DFT results

* nickel selenate (Cmcm): r²SCAN+U enthalpy of formation -1.0 eV per atom
* HfPd5 (Cmmm): SCAN+rVV10 enthalpy of formation -0.7 eV per atom
* Ca8Ti15SiO40 (Cm): r²SCANh enthalpy of formation -3.4 eV per atom
* Sr2MnO2Cl2 (I4/mmm): HSE06 (remark: doubtful: it includes the strain energy of another functional's geometry) enthalpy of formation -2.5 eV per atom
* Mg5Pd (P4/mmm): HSE06 (remark: doubtful: it includes the strain energy of another functional's geometry) enthalpy of formation -0.3 eV per atom
* Ga2Si2Se7 (C2/m): SCAN enthalpy of formation -0.3 eV per atom
* RhPt6Ag (P4/mmm): r²SCAN enthalpy of formation 0.0 eV per atom
* Mg2Ag6In (I4/mmm): r²SCAN enthalpy of formation -0.1 eV per atom